AgIn3P4Sn (No. 160) by r2SCAN+rVV10 -> M_tot per f.u. 0.00 Bohr magnetons
NaO4Tc (No. 125) by r2SCAN -> M_tot per f.u. 0.00 Bohr magnetons
GaMgO4V (No. 74) by BEEF-vdW (remark: other calculations of this phase find no net moment) -> M_tot per f.u. 2.00 Bohr magnetons
FeNbSe4 (No. 10) by LDA (remark: another spin order may be lower) -> M_tot per f.u. 0.76 Bohr magnetons
Br2Cl3Nb (No. 12) by r2SCAN+rVV10 -> M_tot per f.u. 0.00 Bohr magnetons
Co3Fe8Ni (No. 12) by PBEsol (remark: another spin order may be lower) -> M_tot per f.u. 26.64 Bohr magnetons
H2Ni3Zn3Zr3 (No. 189) by r2SCAN -> M_tot per f.u. 0.00 Bohr magnetons
CaCrO5Si (No. 15) by r2SCAN -> M_tot per f.u. 2.0 Bohr magnetons
Fe2MnNi3 (No. 47) by PBE (remark: another spin order may be lower) -> M_tot per f.u. 8.29 Bohr magnetons
AgMo6S8 (R-3) by r2SCAN -> M_tot per f.u. 0.00 Bohr magnetons
CrNaO2 (No. 12) by PBEsol -> M_tot per f.u. 0.00 Bohr magnetons
FeSb5Zr3 (No. 193) by r2SCAN -> M_tot per f.u. 0.00 Bohr magnetons
perovskite FeO3Y by HSEsol (remark: in its own antiferromagnetic order) -> M_tot per f.u. 0.00 Bohr magnetons
CuFe2Pd4Pt (No. 65) by HSE06 (remark: another spin order may be lower) -> M_tot per f.u. 8.33 Bohr magnetons
Ca3O8V2 (No. 12) by HSE06 -> M_tot per f.u. 0.00 Bohr magnetons
CdO6TeZn2 (No. 146) by r2SCAN -> M_tot per f.u. 0.00 Bohr magnetons